First-principles data

compound, space group, system, method, walk-off of the best phase-matched direction at 10600 nm [degrees], birefringence at 10600 nm, shortest phase-matched harmonic [nm]
RbKPdTe2, "Imm2, no. 44", wavelength: 10600, "crystal optics for second-harmonic generation (r2SCAN+rVV10's bands, shifted to HSE06's gap)", 22.5, 1.143, 1116